Within r2SCAN, CrMnRhSi (space group F4̄3m, #216) is found to have an imaginary dielectric function ε_2 (interband only) at 3 eV of 18 and an imaginary dielectric function ε_2 (interband only) at 5 eV of 10.
LaPdAl (space group P6̄m2, #187) (on the lattice of LaPdGa) was studied in r2SCAN, where its near-Fermi-level density of states (DOS, window half-width ≈ 0.2 eV) equals 0.789 states/eV per atom, its average Fermi velocity equals 4.572 10⁵ m/s, its direction-averaged ω_p equals 4.688 eV, its Drude ħω_p (ab-plane component) equals 4.886 eV, its c-axis Drude plasma frequency equals 4.266 eV and its orientation-averaged ρλ product equals 11.70 10⁻¹⁶ Ω m².
Within r²SCAN shifted to the HSE06 gap, Ra3SeO6 (space group R-3) is found to have a long-wavelength limit of the optical refractive index n_∞ of 1.96, a high-frequency dielectric constant of 3.84, an optical constant n at 589 nm of 1.99, an optical anisotropy Δn in the long-wavelength limit of 0.003, a birefringence Δn at 589 nm of 0.004 and an Abbe number V_d of 42.
ordered Hg₀.₅Zn₀.₅S (space group R3m, #160) was studied in HSE06, where its magnetic moment per atom equals 0.00 Bohr magnetons per atom.
Within r²SCAN+U, CuCdPu₂O₈ (space group Cmmm, #65) is found to have an EFG V_zz (Cu) of 15.6 ×10²¹ V/m², an EFG asymmetry parameter η at the Cu site of 0.15, a Cu quadrupolar coupling constant C_Q (absolute value) of 82.8 MHz, a max. NQR freq. (Cu) of 41.5 MHz, an EFG V_zz (Cd) of -19.6 ×10²¹ V/m² and an EFG asymmetry parameter η at the Cd site of 0.24.
C₁₂H₁₂FeO₆ (space group P2₁/c, #14) was studied in r²SCAN+rVV10, where its convex hull distance ΔE_hull equals 169 meV per atom, its E_coh per atom equals 5.07 eV atom⁻¹ and its density ρ equals 1.78 g/cc.
Within r2SCAN, Cu2TiSn (space group P63/mmc) is found to have a bare intraband plasma frequency ħω_p of 2.04 eV, a lowest plasmon energy ħω_pl of 14.46 eV, a solar absorptance α_s (opaque) of 47 %, a fraction of daylight transmitted by a 10-nm-thick film of 19 %, a width of the photon-energy range with hyperbolic dispersion of 0.00 eV and an average interband ε₂ between 800 and 2500 nm of 26.
Within HSE06, stannite Cu₂HgGeS₄ (remark: doubtful: it includes the strain energy of another functional's geometry) is found to have a ΔE_f of -0.41 eV atom⁻¹.